Sr2YMnO5 (P-42m) by r²SCAN+U → volume of the conventional unit cell 138.9 Å³, number of atoms in the cell 9
Lu5TiZn6 (Immm) by DFT (PBEsol) → unit cell volume (24 atoms) 460.5 Å³, volume per atom 19.19 Å³
SnCsAs (P63mc, hexagonal) by r2SCAN meta-GGA → cell volume V 217.0 Å³, number of formula units Z 2
ZrSrO3 (C2/m, monoclinic) by SevenNet-0 (machine-learned potential) → cell volume V (20 atoms) 318.1 Å³, volume per atom 15.91 Å³
PtAs2 (Pa-3) by revPBE → unit cell volume 225.2 Å³, number of atoms in the cell 12
WV2Ti (Immm, orthorhombic) by r2SCAN meta-GGA → volume of the conventional unit cell 118.4 Å³, number of atoms in the cell 8
TiW6 (R-3) by EAM (force field) → unit cell volume (hexagonal axes, 21 atoms) 338.3 Å³, volume per atom 16.11 Å³
MgOHBr (P3m1, trigonal) by HSE06+D3 → unit cell volume 54.48 Å³, number of atoms in the cell 4
Pb2Co2Ca (I4/mmm, tetragonal) by HSE06 hybrid DFT → unit cell volume (10 atoms) 211.1 Å³
TcLiRb2O4 (I-4, tetragonal) by MACE-MPA-0 (machine-learned potential) → unit-cell volume (Z = 2) 284.7 Å³
AlGaP2 (Pmc21, orthorhombic) by r2SCAN meta-GGA → cell volume V 163.2 Å³, number of atoms in the cell 8
zinc-blende AlAs (F-43m, cubic) by DFT (PBE) → volume of the conventional unit cell 188.9 Å³, number of atoms in the cell 8
Ga2Nb3Br9 (C2/m) by r²SCAN+rVV10 → unit cell volume 1544 Å³, number of atoms in the cell 56, volume per atom 27.57 Å³
Na3O(N3) (R-3m) by vdW-DF-cx → unit cell volume (hexagonal axes) 305.8 Å³, number of atoms in the cell 21, volume per atom 14.56 Å³
V7TaLu3SiO24 (P1, triclinic) by HSE06 hybrid DFT → cell volume V 412.9 Å³, number of atoms in the cell 36
As2Se2S (P-1) by r²SCAN+rVV10 → unit cell volume (10 atoms) 265.2 Å³